DFT results

- La2SnP [Cmcm, No. 63]: r2SCAN+rVV10 plasma frequency ωp 2.26 eV, rms band velocity at the Fermi level 3.57 ×10⁵ m/s, interconnect figure of merit ρλ 37.3 ×10⁻¹⁶ Ω m², lowest plasma frequency ωp 1.72 eV, max. plasma freq. 2.87 eV, ρλ along the most favorable axis 22.1 ×10⁻¹⁶ Ω m²
- InSn2 [I4/mmm]: r2SCAN plasma frequency ωp 9.62 eV, rms band velocity at the Fermi level 14.3 ×10⁵ m/s, interconnect figure of merit ρλ 7.89 ×10⁻¹⁶ Ω m², lowest plasma frequency ωp 9.33 eV, max. plasma freq. 9.75 eV, ρλ along the most favorable axis 7.60 ×10⁻¹⁶ Ω m²
- Hf2RhAu [C2/m, No. 12]: r2SCAN plasma frequency ωp 3.01 eV, rms band velocity at the Fermi level 3.55 ×10⁵ m/s, interconnect figure of merit ρλ 21.3 ×10⁻¹⁶ Ω m², lowest plasma frequency ωp 2.14 eV, max. plasma freq. 3.71 eV, ρλ along the most favorable axis 15.0 ×10⁻¹⁶ Ω m²
- Sr3CaSn16 [Imm2]: r2SCAN plasma frequency ωp 5.05 eV, rms band velocity at the Fermi level 7.43 ×10⁵ m/s, interconnect figure of merit ρλ 15.7 ×10⁻¹⁶ Ω m², lowest plasma frequency ωp 4.28 eV, max. plasma freq. 5.81 eV, ρλ along the most favorable axis 12.6 ×10⁻¹⁶ Ω m²